First-principles data

With r2SCAN with HSE06 band edges, we obtain for a sulfur-for-nitrogen substitution (SN) in triclinic Ga3ZnON3 (space group P1) (1a position, fractional coordinates 0.15, 0.33, 0.44, equilibrated with the crystal's decomposition phases) (remark: further charges may be stable) a formation energy (EF = Eg/2) of 1.19 eV.
Calculations on the beryllium vacancy (VBe) in orthorhombic BeCdSe2 (space group Pna21) (defect formation energy minimized over growth conditions) with r2SCAN with HSE06 band edges (remark: further charges may be stable) yield a formation energy (EF = Eg/2) of 0.89 eV.
Calculations on a tin-for-indium substitution (SnIn) in monoclinic In2HgCu2S5 (space group Cm) (Wyckoff site 2a, (x, y, z) = (0.59, 0, 0.61), atomic chemical potentials minimizing the defect formation energy) with r2SCAN with HSE06 band edges yield a formation energy (EF = Eg/2) of 0.21 eV.
Calculations on a lithium-for-cadmium substitution (LiCd) in orthorhombic CdMg2S3 (space group Fdd2) (defect formation energy minimized over growth conditions) with r2SCAN with HSE06 band edges yield a formation energy (EF = Eg/2) of 0.39 eV.
With r2SCAN with HSE06 band edges, we obtain for Ge vacancy in Ge5Si11 (space group P1) (site 1a at 0.49 0.43 0.69, in the growth that favours it most) a formation energy (EF = Eg/2) of 3.17 eV.
Calculations on a fluorine-for-oxygen substitution (FO) in triclinic ZrCaGeO5 (space group P-1) (2i site at (0.28, 0.37, 0.6), under the growth conditions most favorable for the defect) with r2SCAN with HSE06 band edges yield a formation energy (EF = Eg/2) of 0.77 eV.
Calculations on As on In's site in InAl2As3 (space group Cc) (in the growth that favours it most) with r2SCAN+rVV10 with HSE06 band edges yield a formation energy (EF = Eg/2) of 1.57 eV.
With r2SCAN with HSE06 band edges, we obtain for a lithium-for-cadmium substitution (LiCd) in monoclinic Zn2CdS3 (space group Cc) (defect formation energy minimized over growth conditions) a formation energy (EF = Eg/2) of 0.06 eV.
Calculations on a silicon interstitial (Si_{i}) in monoclinic BaSiP2O8 (space group C2/m) (defect formation energy minimized over growth conditions) with r2SCAN with HSE06 band edges yield a formation energy (EF = Eg/2) of 6.73 eV.
With r2SCAN+rVV10 with HSE06 band edges, we obtain for Ag on Zn's site in Ag2ZnSnTe4 (space group I-4) (in the growth that favours it most) a formation energy (EF = Eg/2) of 0.21 eV.
Calculations on Al on Si's site in La3CuSiSe7 (space group P63) (in the growth that favours it most) with r2SCAN+rVV10 with HSE06 band edges yield a formation energy (EF = Eg/2) of -0.55 eV.
With r2SCAN with HSE06 band edges, we obtain for an oxygen interstitial (O_{i}) in tetragonal perovskite HfSrO3 (defect formation energy minimized over growth conditions) (remark: further charges may be stable; The perfect crystal gains by a distortion that a defect or a carrier set off in another calculation, so it is probably unstable at 0 K, and these numbers are for the undistorted form) a formation energy (EF = Eg/2) of 1.32 eV.
With r2SCAN with HSE06 band edges, we obtain for a nitrogen-for-oxygen substitution (NO) in monoclinic MgBa2Si2O7 (4e (0, 0.33, 0.25), under optimal growth conditions for forming this defect) a formation energy (EF = Eg/2) of 1.34 eV.
Calculations on Al vacancy in sillimanite (Al2SiO5) (space group Pnma) (site 4a at 0 0 0, in the growth that favours it most) with r2SCAN with HSE06 band edges yield a formation energy (EF = Eg/2) of 3.65 eV.
Calculations on an aluminum-for-zinc substitution (AlZn) in Sc2ZnS4 thiospinel (defect formation energy minimized over growth conditions) with r2SCAN with HSE06 band edges (remark: Its formation energy is below zero at every Fermi level, so either the crystal takes up this defect in bulk, or a competing phase that would limit it isn't listed) yield a formation energy (EF = Eg/2) of -1.04 eV.
Calculations on Li on Zn's site in BaZnF4 (space group Cmc21) (in the growth that favours it most) with r2SCAN with HSE06 band edges (remark: further charges may be stable) yield a formation energy (EF = Eg/2) of -1.33 eV.
With r2SCAN with HSE06 band edges, we obtain for a beryllium-for-boron substitution (BeB) in monoclinic Sr3B2S6 (space group C2/c) (defect formation energy minimized over growth conditions) a formation energy (EF = Eg/2) of 0.46 eV.
With r2SCAN with HSE06 band edges, we obtain for F on O's site in Bi7Ta3O18 (space group P1) (site 1a at 0.32 0.47 0.93, in the growth that favours it most) a formation energy (EF = Eg/2) of -0.12 eV.
Calculations on an oxygen-for-nitrogen substitution (ON) in triclinic PbC12N4H10Br2 (space group P-1) (2i site, fractional coordinates 0.49, 0.56, 0.47, in equilibrium with the competing phases the host would decompose into) with r2SCAN+rVV10 with HSE06 band edges (remark: further charges may be stable) yield a formation energy (EF = Eg/2) of 1.93 eV.
Calculations on copper in an interstitial position (Cu_{i}) in tellurite (TeO2) (defect formation energy minimized over growth conditions) with r2SCAN+rVV10 with HSE06 band edges (remark: further charges may be stable) yield a formation energy (EF = Eg/2) of 1.20 eV.
Calculations on interstitial Cd in CdSe (space group P63mc) (in the growth that favours it most) with r2SCAN+rVV10 with HSE06 band edges (remark: further charges may be stable) yield a formation energy (EF = Eg/2) of 0.51 eV.
With r2SCAN with HSE06 band edges, we obtain for the oxygen vacancy (VO) in cubic Zn4P6ON12 (space group I-43m) (atomic chemical potentials pinned by the products of host decomposition) (remark: further charges may be stable) a formation energy (EF = Eg/2) of 1.67 eV.
Calculations on hydrogen in an interstitial position (H_{i}) in rhombohedral HfS2 (space group R-3m) (defect formation energy minimized over growth conditions) with r2SCAN+rVV10 with HSE06 band edges (remark: further charges may be stable) yield a formation energy (EF = Eg/2) of 0.83 eV.
Calculations on Ba on Rb's site in Rb2TbScTe4 (space group P2/m) (site 1e at 0.5 0.5 0, in the growth that favours it most) with r2SCAN+rVV10 with HSE06 band edges yield a formation energy (EF = Eg/2) of -0.09 eV.